Crystal & Symmetry & System & Method & Conduction-electron plasma energy [eV] \\
\hline
cubic Nb$_{6}$RuPd & Pm$\bar{3}$, cubic & wavelength: 633, thickness: 10 & r2SCAN, from the optical spectrum & 3.74 \\